{"formula": "TiNbSi4", "sg": "Amm2", "xc": "PET-OMat-S (machine-learned potential)", "cell volume V [Å³]": 176.7, "number of formula units Z": 2}
{"formula": "Hf2 N4 Ti1 Zr1", "sg": "#47", "xc": "SevenNet-l3i5 (machine-learned potential)", "conventional cell volume [Å³]": 90.80, "number of formula units Z": 1, "volume per atom [Å³]": 11.35}
{"formula": "D019 Mg0.75Cd0.25", "xc": "DFT-r2SCAN", "volume of the unit cell [Å³]": 170.8, "number of atoms in the cell": 8, "volume per atom [Å³]": 21.35}
{"formula": "Bi4 S3 Se1 Te2", "sg": "#160", "xc": "r2SCAN+rVV10", "volume of the unit cell (hexagonal axes) [Å³]": 878.1, "number of formula units Z": 3}
{"formula": "cyclododecasulfur (elemental sulfur)", "xc": "r2SCAN+D3(BJ)", "volume of the conventional unit cell [Å³]": 612.8, "number of atoms in the cell": 24}
{"formula": "lutetium scandium oxide (LuScO3)", "sg": "#156", "xc": "SevenNet-l3i5 (machine-learned potential)", "conventional cell volume [Å³]": 60.02, "number of formula units Z": 1, "volume per atom [Å³]": 12.00}
{"formula": "B1 C1 Pd1 Y1", "sg": "#129", "xc": "DFT-r2SCAN", "unit cell volume (Z = 2) [Å³]": 108.6, "volume per atom [Å³]": 13.57}
{"formula": "Cu1 Ni2 S4 Te2", "sg": "#8", "xc": "rVV10", "unit cell volume [Å³]": 336.5, "number of formula units Z": 2}